crystal & space group & theory & result \\
\hline
Sc$_{2}$Fe$_{2}$Ir$_{4}$B & P4/mmm & r2SCAN & unit-cell volume 129.3 Å³; number of formula units Z 1 \\
YZrCu2Ga2 & P-6m2 & r2SCAN & unit-cell volume (6 atoms) 107.3 Å³ \\